Calculated properties

When La2Fe3Co (R-3m) is calculated with DFT (r2SCAN), the mean Bader charge on lanthanum atoms is 1.01 e, the mean Bader charge on iron atoms is -0.42 e and the mean Bader charge on cobalt atoms is -0.75 e.
When SrIrGe2 (R-3m, no. 166) (ε_biax = +2.25% in the (0001) plane) is calculated with DFT (r2SCAN), the lowest zone-center optical phonon frequency (negative if imaginary) is 67.87 cm⁻¹.
When Au2InSn (R-3m, no. 166) is calculated with hybrid DFT (HSE06) (remark: doubtful: it includes the strain energy of another functional's geometry), the ΔH_f is -0.09 eV atom⁻¹.
When Ni2PtSn6 (P-31m, no. 162) is calculated with DFT (r2SCAN), the V/N is 22.4 Å³/atom.
When Fe2CoNi5 (Pmmm) (+2.4% uniaxial strain along [001]) is calculated with DFT (PBEsol), the net spin moment is 1.29 μB/atom.
Experiment gives GaN (P63mc) a bulk modulus of 188 GPa (hexagonal). We ran PET-OMAD, Reuss's bound at 300 K, on a structure that the potential relaxed and DFT didn't on wurtzite GaN and found that its B_0 is 172 GPa.
When CaAu2Zn2Ga2 (R-3m, no. 166) is calculated with DFT (r2SCAN), the electric field gradient V_zz at Ca is -0.01 ×10²¹ V/m², the electric field gradient V_zz at Zn is -1.05 ×10²¹ V/m², the zinc electric field gradient (EFG) asymmetry parameter is 0.00, the Zn NQCC (absolute value) is 3.09 MHz, the max. NQR freq. (Zn) is 0.928 MHz and the electric field gradient V_zz at Ga is 13.4 ×10²¹ V/m².
We ran DFT (r2SCAN) on K2MgZrSe3S (C2/m) (C2/m order with 50% unlike pairs) and found that its direction-averaged hole mass m_h (harmonic mean) is 0.531 m₀ and its energy relative to the Pm ordering is 11.83 meV per atom.
We ran DFT (r2SCAN) on BaAgGa2Al (I-4m2, no. 119) and found that its mean Bader charge on barium atoms is 1.21 e, its mean Bader charge on silver atoms is -0.53 e, its mean Bader charge on gallium atoms is -0.73 e and its mean Bader charge on aluminum atoms is 0.78 e.
When BeZn4S5 (R3m, no. 160) is calculated with PET-OMat-S (machine-learned potential) (remark: without LO-TO splitting), the highest phonon wavenumber at q = 0 (without LO–TO splitting) is 583 cm⁻¹.
We ran r2SCAN+rVV10 shifted to the HSE06 gap on Tl2CaO2 (R-3m, no. 166) and found that its RI (long-wavelength limit) is 2.61, its electronic part of the relative permittivity (ε_el) is 6.83, its index of refraction at 589 nm is 2.93, its Δn (long-wavelength limit) is 0.114, its birefringence (λ = 589 nm) is 0.193 and its optical absorption edge at 1 μm⁻¹ (direct transitions only) is 2.44 eV.
We ran r2SCAN+rVV10 on RuSi(100) on top of Ga3PO7(11-20) and found that its minimum distance across the interface d_min is 1.68 Å.
When the Ca2NF(001) surface (Fd-3m, no. 227) (12.3 Å slab) is calculated with N12, the CBM depth below vacuum is 1.29 eV.
When Y3CuGeSe7 (P63, no. 173) is calculated with HSE06 + spin-orbit coupling, the intrinsic charge-carrier density (n_i, 900 K) is 5e+14 cm⁻³.
We ran DFT (r2SCAN) on Ca8In2Ge (C2/m, no. 12) and found that its 46 component of the elastic stiffness tensor in Voigt notation is 1.8 GPa.
We ran DFT (r2SCAN) on Ga5Al3As8 (R3m, no. 160) (uniaxial strain ∥ [11-20]: +1%, transverse dimensions constant) and found that its direction-averaged hole mass m_h (harmonic mean) is 0.191 m₀, its strain energy is 0.944 meV per atom and its uniaxial stress σ (positive in tension) is 1.413 GPa.